According to r²SCAN, SrCaCuGa (Amm2) has a unit cell volume (8 atoms) of 220.2 Å³.

At the r²SCAN level, hexagonal InGaO3 (P63/mmc) shows a unit cell volume of 115.4 Å³, a number of atoms in the cell of 10 and a volume per atom of 11.54 Å³.

At the MACE-MPA-0 (machine-learned potential) level, Zr2Ni3Cu3 (R32) shows a unit cell volume (hexagonal axes, 24 atoms) of 339.9 Å³.

According to GGA-PBEsol, Y2ScGaN4 (I-4m2) has a unit cell volume of 200.4 Å³ and a number of atoms in the cell of 16.

According to GGA-PBEsol, Cd2TeSe (P-4m2) has a unit cell volume (4 atoms) of 124.6 Å³.

At the PET-MAD-S 1.6 (machine-learned potential) level, Ca3Sr (P63/mmc) shows a unit cell volume of 372.3 Å³ and a number of atoms in the cell of 8.

According to r²SCAN, Li3Er2BiS6 (C2/m) has a unit cell volume of 491.5 Å³, a number of formula units Z of 2 and a volume per atom of 20.48 Å³.

At the r²SCAN level, PdGa2O3 (P2/m) shows a unit cell volume (Z = 12) of 820.1 Å³.

At the r²SCAN level, ScZrP2 (R-3m) shows a unit cell volume (hexagonal axes) of 223.0 Å³ and a number of atoms in the cell of 12.

According to PET-MAD-S 1.6 (machine-learned potential), Cu4ClI3 (Cm) has a unit cell volume of 403.9 Å³ and a number of atoms in the cell of 16.

At the revPBE level, Ga2SbAs (C2/m) shows a unit cell volume of 456.3 Å³ and a number of atoms in the cell of 16.

At the PBE+D3(BJ) level, Hf2TiSe6 (R-3) shows a unit cell volume (hexagonal axes) of 621.6 Å³ and a number of atoms in the cell of 27.

At the GGA-PBE level, WSiC2 (P3m1) shows a unit cell volume of 93.20 Å³ and a number of atoms in the cell of 8.

According to r²SCAN+rVV10, BeSnN2 (P21) has a unit cell volume of 89.52 Å³, a number of atoms in the cell of 8 and a volume per atom of 11.19 Å³.

According to r²SCAN+D4, Bi2O2Se (C2/m) has a unit cell volume (Z = 4) of 421.4 Å³.

At the r²SCAN+rVV10 level, Ac2MgZrTe6 (P21/c) shows a unit cell volume (Z = 2) of 661.8 Å³.

According to r²SCAN+D3(BJ), WPtS2Se2 (Cm) has a unit cell volume of 242.5 Å³, a number of formula units Z of 2 and a volume per atom of 20.21 Å³.

According to r²SCAN, PtCu (P-6m2) has a unit cell volume of 27.40 Å³ and a number of formula units Z of 1.

According to GGA-PBE, La2TiRuO6 (P4/mmm) has a unit cell volume of 124.5 Å³ and a number of formula units Z of 1.

At the r²SCAN level, Zn3MoO6 (P2) shows a unit cell volume of 913.6 Å³, a number of atoms in the cell of 80 and a volume per atom of 11.42 Å³.

According to r²SCAN+U, FePtInO5 (P21) has a unit cell volume (Z = 8) of 721.3 Å³ and a volume per atom of 11.27 Å³.

According to r²SCAN+rVV10, CsZnGaBr4 (P21/m) has a unit cell volume (14 atoms) of 454.2 Å³.

At the r²SCAN+rVV10 level, HfGaIr2 (Fm-3m) shows a unit cell volume (16 atoms) of 249.0 Å³.

At the GGA-PBEsol level, ScCd2InO5 (P63/mmc) shows a unit cell volume (Z = 2) of 258.0 Å³ and a volume per atom of 14.33 Å³.

According to BEEF-vdW, CsNbB2O6 (Pmn21) has a unit cell volume of 310.8 Å³ and a number of formula units Z of 2.

According to SevenNet-0 (machine-learned potential), LaScCu2O4 (C2/m) has a unit cell volume of 250.1 Å³, a number of formula units Z of 2 and a volume per atom of 15.63 Å³.

According to rigid-ion Morse (force field), K2NiF4-type Sr2TiO4 has a unit cell volume (Z = 2) of 193.8 Å³ and a volume per atom of 13.84 Å³.

At the MACE-MPA-0 (machine-learned potential) level, FeCo2Al8 (Immm) (remark: not the ground state) shows a unit cell volume (Z = 2) of 293.8 Å³ and a volume per atom of 13.36 Å³.

According to r²SCAN+rVV10, Cs2NiTe2 (Pnnm) has a unit cell volume of 372.9 Å³, a number of atoms in the cell of 10 and a volume per atom of 37.29 Å³.

According to GGA-PBEsol, Rh8FeCo (Cmmm) has a unit cell volume of 259.7 Å³, a number of formula units Z of 2 and a volume per atom of 12.99 Å³.

At the GGA-PBE level, InGa4As5 (Imm2) shows a unit cell volume of 497.6 Å³, a number of formula units Z of 2 and a volume per atom of 24.88 Å³.

According to r²SCAN+rVV10, Zn2CrS4 (R3m) has a unit cell volume (hexagonal axes) of 1586 Å³ and a number of formula units Z of 12.